{"compound": "tetragonal strontium trisulfide", "space_group": "P-42₁m, No. 113", "method": "GW (G0W0@r²SCAN)", "theoretical direct gap E_g^dir [eV]": 3.17, "Z(VBM)": 0.77, "quasiparticle renormalization factor Z at the CBM": 0.79, "theoretical E_gap with SO coupling [eV]": 3.16, "theoretical minimum direct band gap with spin-orbit coupling [eV]": 3.16}
{"compound": "tetragonal yttrium nickel ruthenium silicide (Y₄Ni₃RuSi₄)", "space_group": "P-4m2, No. 115", "method": "DFT-r2SCAN", "bulk modulus [GPa]": 102}
{"compound": "MgNb5O8", "space_group": "P4/m", "method": "DFT-r2SCAN", "C_abs/V of a small sphere in water (400–700 nm) [μm²/μm³]": 17, "C_abs/V of a small sphere in water (700–1350 nm) [μm²/μm³]": 5.2}
{"compound": "I4/mmm Tb2O2Te(103) on Fm-3m CaF2(110), fit 2", "method": "r²SCAN+rVV10 with HSE06 band edges", "remark": "4f levels left out", "valence band offset (film relative to the substrate) [eV]": 6.09, "conduction band offset (film relative to the substrate) [eV]": -1.64}